Computed values

Cu2Au2Se7 (P-1) / r2SCAN+rVV10 / E(VB) − E(VB−1): 0.09 eV
C₁₂H₁₆CdN₂O₁₀ (P-1) / r2SCAN+rVV10 / E(VB) − E(VB−1): 0.20 eV
K₂HgPt(CN)₆·2H₂O (P2₁/c) / r2SCAN+rVV10 / E(VB) − E(VB−1): 0.00 eV
Ba2CaS2I2 (I4/mmm) / r2SCAN+rVV10 / E(VB) − E(VB−1): 0.00 eV
Rb₂LiNbS₄ (P-1) / r2SCAN+rVV10 / E(VB) − E(VB−1): 0.02 eV
KSrNbSe₄ (P2₁/m) / r2SCAN+rVV10 / E(VB) − E(VB−1): 0.01 eV
MgInGaS4 (I-4) / r2SCAN / E(VB) − E(VB−1): 0.00 eV
vacancy-ordered double perovskite cesium hexachlorotitanate / r2SCAN+rVV10 / E(VB) − E(VB−1): 0.00 eV
CsTl₂F₇ (Cmmm) / r2SCAN / E(VB) − E(VB−1): 0.00 eV
Ba₄Sr₂Y₃Sb₃O₁₈ (P1) / r2SCAN / E(VB) − E(VB−1): 0.00 eV
hexagonal dysprosium oxide / r2SCAN / E(VB) − E(VB−1): 0.39 eV
C₅H₃N₃O₅ (Pna2₁) / r2SCAN+rVV10 / E(VB) − E(VB−1): 0.00 eV
Hf₂Pd₂InSb (I-42d) / r2SCAN / E(VB) − E(VB−1): 0.00 eV
C₁₆H₁₀F₂O₃ (P-1) / r2SCAN+rVV10 / E(VB) − E(VB−1): 0.25 eV
C17H14BrNO4 (P-1) / r2SCAN+rVV10 / E(VB) − E(VB−1): 0.03 eV
Rb₂TbErSe₄ (P2/m) / r2SCAN+rVV10 / E(VB) − E(VB−1): 0.00 eV
C6H16N2O6P2Pb (C2/c) / r2SCAN+rVV10 / E(VB) − E(VB−1): 0.62 eV
CaSnB2S6 (R-3) / r2SCAN / E(VB) − E(VB−1): 0.00 eV
C₅H₅Br₃GaN (P2₁/c) / r2SCAN+rVV10 / E(VB) − E(VB−1): 0.00 eV
Hf3Pt3As4 (I-43d) / r2SCAN / E(VB) − E(VB−1): 0.00 eV
Rb₂ThO₃ (C2/m) / r2SCAN / E(VB) − E(VB−1): 0.01 eV